Calculated properties

DFT (r2SCAN) run on Cu3Te2S2 in C2/m finished: Fermi-level DOS projected onto Cu 3d orbitals (per eV per Cu atom) = 0.42, Fermi-level DOS projected onto Te 5s orbitals (per eV per Te atom) = 0.015, Fermi-level DOS projected onto Te 5p orbitals (per eV per Te atom) = 0.34, Fermi-level DOS projected onto S 3p orbitals (per eV per S atom) = 0.70